Simulation summary

We ran r2SCAN on BaAlF6 in R-3m and found that its heat capacity at constant volume (50 K) is 46.4 J/(mol K), its heat capacity at constant volume (100 K) is 95.2 J/(mol K), its heat capacity at constant volume (200 K) is 148.8 J/(mol K), its heat capacity at constant volume (298 K) is 171.2 J/(mol K), its heat capacity at constant volume (600 K) is 191.2 J/(mol K) and its heat capacity at constant volume (1000 K) is 196.8 J/(mol K). We ran PBEsol+DMFT on a (110) slab of tetragonal Zr₂NbIn intermetallic in P4/mmm (5.0 Å film) and found that its linear specific heat coefficient γ is 12.112 mJ/(mol K²). When monoclinic Sc₆Co₃AsP₂ in C2 is calculated with PBEsol+DMFT, the linear specific heat coefficient γ is 30.38 mJ/(mol K²). When rhombohedral InGa₃TiSb₅ (indium gallium titanium antimonide) in R3m (on the lattice of InGa3AlSb5) is calculated with PBEsol+DMFT, the linear specific heat coefficient γ is 37.92 mJ/(mol K²). When amorphous Si57Zr22Mg21 oxynitride with 5% N is calculated with r²SCAN+rVV10 (remark: a learned potential made the glass), the vibrational entropy at 300 K is 1.85 k_B per atom and the zero-point energy (ZPE) is 91.1 meV/atom. When defect chalcopyrite CdGa2S4 in I-4 is calculated with a learned potential, harmonic, on a structure that the potential relaxed and DFT didn't, the upper-to-lower edge frequency ratio of the lowest phonon band gap (machine-learning potential, 1 if no gap) is 1.25, the zero-point vibrational energy (ZPVE) from a machine-learning interatomic potential is 41.5 meV/atom and the MLIP vibrational entropy S_vib at 298 K is 206.5 J/(mol K). When it is measured, the standard entropy is 226.1 J/(mol K) (298 K, heat capacity integration). When monoclinic Co₂VTe₆ (cobalt vanadium telluride) in C2/m is calculated with r²SCAN+rVV10, the formation energy relative to the convex hull is 82 meV/atom, the E_coh per atom is 3.55 eV atom⁻¹, the DOS at EF is 0.37 per eV per atom, the bare linear specific-heat coefficient γb is 7.92 mJ/(mol K²), the density ρ is 7.09 g/cc and the ΔHf (incl. SOC) is -0.225 eV atom⁻¹. We ran r²SCAN+rVV10 on orthorhombic BaZnCl₄ (barium zinc chloride) in Pbcn and found that its heat capacity at constant volume (50 K) is 61.8 J/(mol K), its heat capacity at constant volume (100 K) is 104.4 J/(mol K), its heat capacity at constant volume (200 K) is 133.8 J/(mol K), its heat capacity at constant volume (298 K) is 142.2 J/(mol K), its heat capacity at constant volume (600 K) is 147.6 J/(mol K) and its heat capacity at constant volume (1000 K) is 148.8 J/(mol K). We ran r²SCAN+rVV10 on rhombohedral GaS (gallium sulfide) in R3m and found that its heat capacity at constant volume (50 K) is 11.0 J/(mol K), its heat capacity at constant volume (100 K) is 24.4 J/(mol K), its heat capacity at constant volume (200 K) is 39.4 J/(mol K), its heat capacity at constant volume (298 K) is 44.6 J/(mol K), its heat capacity at constant volume (600 K) is 48.4 J/(mol K) and its heat capacity at constant volume (1000 K) is 49.4 J/(mol K). Experiment gives GaS (P63/mmc) a heat capacity of 46 J/(mol K) (298.15 K). We ran r2SCAN on A15 W₃Si in Pm3̄n and found that its formation energy relative to the convex hull is 64 meV/atom, its E_coh per atom is 7.20 eV atom⁻¹, its DOS at EF is 0.38 per eV per atom, its bare linear specific-heat coefficient γb is 3.60 mJ/(mol K²), its density ρ is 16.22 g/cc and its ΔHf (incl. SOC) is -0.030 eV atom⁻¹. In the lab, it shows a density of 16.2 g/cm³ (X-ray). When tetragonal Ti₂VC₃ (titanium vanadium carbide) in I4/mmm is calculated with PBEsol+DMFT, the linear specific heat coefficient γ is 5.652 mJ/(mol K²). We ran PBEsol+DMFT on cubic ZrNbRu₂ intermetallic in Fm3̄m and found that its linear specific heat coefficient γ is 8.752 mJ/(mol K²).